Q: What does r2SCAN give for a crystalline Mo3TaN4 gate on Al2O3, interfacial oxygen 7 nm⁻² (remark: a learned potential made the glass; this method failed its lab check)?
A: The effective work function is 5.614 eV.

Q: What does r2SCAN give for largely disordered IrSr on amorphous Al2O3 with 7 O/nm² between them (remark: a learned potential made the glass; this method failed its lab check)?
A: The effective work function is 3.547 eV.

Q: What does r2SCAN give for a crystalline AgAl gate on Al2O3, interfacial oxygen 2 nm⁻² (remark: a learned potential made the glass; this method failed its lab check)?
A: The effective work function is 4.064 eV.

Q: What does r2SCAN give for a crystalline ReZr gate on ZrO2, interfacial oxygen 2 nm⁻² (remark: a learned potential made the glass; this method failed its lab check)?
A: The effective work function is 3.523 eV.

Q: What does r2SCAN give for a crystalline Ti3AlC4 gate on ZrO2 (remark: a learned potential made the glass; this method failed its lab check)?
A: The effective work function is 3.790 eV.

Task: estimate the r2SCAN result for an AlMg gate on SiO2 (remark: a learned potential made the glass).
Answer: effective work function 3.56 eV, work function of the parted electrode 3.55 eV and unrelaxed work of separation 0.993 J/m²